Calculated properties

Task: estimate the PBE+D3(BJ) result for WMo2S6 in P3m1.
Answer: conventional cell volume (Z = 1) 155.1 Å³

Q: What does PBEsol give for V2CrMn in Fm-3m?
A: The conventional cell volume is 186.6 Å³ and the number of formula units Z is 4.

Task: estimate the PBE+D3(BJ) result for CuPt-ordered In0.5Ga0.5As in R3m.
Answer: conventional cell volume (hexagonal axes, 12 atoms) 309.2 Å³ and volume per atom 25.77 Å³

Q: What does LDA give for Ba2AuAs in Fm-3m?
A: The conventional cell volume (Z = 4) is 468.4 Å³.

Task: estimate the MACE-MPA-0+D3(BJ) (machine-learned potential) result for K2NaNb3O9 in P3m1.
Answer: conventional cell volume (15 atoms) 197.8 Å³

Q: What does r2SCAN give for La2HfRh4Ge3 in P-4m2?
A: The conventional cell volume is 192.1 Å³ and the number of atoms in the cell is 10.

Q: What does HSE06 give for Dy3YO6 in Ia-3?
A: The conventional cell volume is 1188 Å³, the number of atoms in the cell is 80 and the volume per atom is 14.85 Å³.

Task: estimate the HSE06 result for Ca3BeV12O32 in Cm.
Answer: conventional cell volume 1303 Å³ and number of formula units Z 2

Q: What does r2SCAN give for NbW2Ir3 in P4/mmm?
A: The conventional cell volume (Z = 1) is 91.20 Å³.

Q: What does r2SCAN give for Cu16Zn7CrSn8S32 in C2?
A: The conventional cell volume is 2543 Å³ and the number of formula units Z is 2.

Q: What does LDA give for Na2Te in Fm-3m?
A: The conventional cell volume is 360.1 Å³ and the number of formula units Z is 4.

Q: What does r2SCAN+rVV10 give for Ge3C in P-3m1?
A: The conventional cell volume (Z = 2) is 140.0 Å³.

Q: What does PBEsol+D3(BJ) give for CaMg2Sb2 in P-3m1?
A: The conventional cell volume is 132.1 Å³ and the number of formula units Z is 1.

Task: estimate the r2SCAN+D4 result for HgCdAsBr in Pmma.
Answer: conventional cell volume 494.9 Å³ and number of atoms in the cell 16

Task: estimate the rev-vdW-DF2 result for Ag2ZnGeS4 in I-42m.
Answer: conventional cell volume 350.5 Å³ and number of atoms in the cell 16

Q: What does PBEsol give for Nb6CdIn in Pm-3?
A: The conventional cell volume is 144.4 Å³ and the number of formula units Z is 1.

Task: estimate the r2SCAN result for CsLiBa2TiNb2O10 in C2/m.
Answer: conventional cell volume 949.3 Å³ and number of formula units Z 4

Task: estimate the r2SCAN result for WTa6 in C2/m.
Answer: conventional cell volume (14 atoms) 248.3 Å³ and volume per atom 17.74 Å³

Task: estimate the PBEsol result for LaZr in Pm-3m.
Answer: conventional cell volume 53.40 Å³ and number of formula units Z 1

Q: What does HSE06 give for V5Pb in Cmmm?
A: The conventional cell volume is 175.4 Å³ and the number of formula units Z is 2.

Q: What does LDA give for ordered NiGe0.25Si0.75 in R3?
A: The conventional cell volume (hexagonal axes) is 271.0 Å³, the number of atoms in the cell is 24 and the volume per atom is 11.29 Å³.

Task: estimate the PBEsol result for Pb3SSeTe in P2_1/m.
Answer: conventional cell volume 385.5 Å³, number of formula units Z 2 and volume per atom 32.13 Å³

Q: What does LDA give for bcc Cu?
A: The conventional cell volume (2 atoms) is 21.88 Å³.

Task: estimate the PET-OMAD-S (machine-learned potential) result for Y2CSe in P6_3/mmc.
Answer: conventional cell volume 157.1 Å³ and number of formula units Z 2

Task: estimate the PBEsol result for PbSnSSe in R3m.
Answer: conventional cell volume (hexagonal axes, 12 atoms) 310.2 Å³

Q: What does PET-OMat-S (machine-learned potential) give for Lu3GaC in Pm-3m?
A: The conventional cell volume is 104.9 Å³, the number of atoms in the cell is 5 and the volume per atom is 20.98 Å³.

Task: estimate the HSE12s result for Hf2TiN in P6_3/mmc.
Answer: conventional cell volume 129.3 Å³, number of formula units Z 2 and volume per atom 16.16 Å³

Task: estimate the PET-OMAD-S (machine-learned potential) result for SbAl4PAs4 in Imm2.
Answer: conventional cell volume (20 atoms) 481.9 Å³ and volume per atom 24.09 Å³

Task: estimate the GFN1-xTB (tight binding) result for In6AlGaN8 in Cm.
Answer: conventional cell volume 513.9 Å³ and number of formula units Z 2

Task: estimate the PBE result for In2AsSb in P-4m2.
Answer: conventional cell volume 133.3 Å³ and number of formula units Z 1

Task: estimate the LDA result for tetragonal PbTiO3 in P4mm.
Answer: conventional cell volume 60.41 Å³ and number of formula units Z 1

Task: estimate the Stillinger-Weber (force field) result for ordered ZnS0.75Se0.25 in P3m1.
Answer: conventional cell volume (8 atoms) 164.8 Å³ and volume per atom 20.60 Å³